First-principles data

formula  space group  method  result
In2PSb  No. 166  MACE-MPA-0 (machine-learned potential)  cell volume V (hexagonal axes, 12 atoms) 299.4 Å³; volume per atom 24.95 Å³
Ru7Rh  Amm2  GFN1-xTB (tight binding)  cell volume V (16 atoms) 225.7 Å³
Nb4Co3Ni3Cu2  Pm  PBEsol  cell volume V (Z = 1) 150.9 Å³; volume per atom 12.58 Å³
TiTa3S8  P-3m1  vdW-DF-cx  cell volume V (Z = 1) 224.4 Å³
Zn2Cd3SeSTe3  No. 8  r2SCAN+rVV10  cell volume V 568.7 Å³; number of formula units Z 2
ZrTi2Ba3O9  No. 65  WC  cell volume V 398.1 Å³; number of formula units Z 2
PtNb2S4Se2  No. 156  rVV10  cell volume V 188.6 Å³; number of atoms in the cell 9; volume per atom 20.96 Å³
ZnP2O6  No. 5  r2SCAN  cell volume V (18 atoms) 302.6 Å³; volume per atom 16.81 Å³
GaScLi2Se4  No. 82  MACE-MPA-0 (machine-learned potential)  cell volume V 411.4 Å³; number of formula units Z 2
NiZnY2Se5  No. 12  r2SCAN+rVV10  cell volume V 909.7 Å³; number of atoms in the cell 36
In3La  No. 221  r2SCAN  cell volume V (4 atoms) 108.4 Å³
ZnKAs  No. 187  r2SCAN+rVV10  cell volume V (3 atoms) 77.58 Å³
GaLuCl6  No. 5  PET-MAD-S 1.6+D3(BJ) (machine-learned potential)  cell volume V (Z = 2) 407.2 Å³
In8PbO8  No. 225  PBEsol  cell volume V 1213 Å³; number of atoms in the cell 68
Al6Zn3Ni4Si  No. 194  r2SCAN  cell volume V 372.7 Å³; number of formula units Z 2
ZrTi2Ni9  R-3m  r2SCAN  cell volume V (hexagonal axes, Z = 3) 427.4 Å³
Sc2Y2Ge2N  No. 139  PBEsol  cell volume V (Z = 2) 272.1 Å³
Sc3PbC  Pm-3m  MS2  cell volume V (Z = 1) 94.39 Å³
InPt2Al  No. 63  PBEsol  cell volume V 275.2 Å³; number of formula units Z 4
Y4FeAs4O  I4mm  r2SCAN+rVV10  cell volume V 2560 Å³; number of atoms in the cell 120
InVTa  No. 74  N12  cell volume V 204.4 Å³; number of formula units Z 4; volume per atom 17.03 Å³
orthorhombic SnCa2  -  r2SCAN  cell volume V (Z = 4) 382.7 Å³
Zn2SSe  Cmc21  r2SCAN  cell volume V 337.9 Å³; number of atoms in the cell 16
CaBaH4Ge2O8  No. 82  PBEsol  cell volume V 364.2 Å³; number of formula units Z 2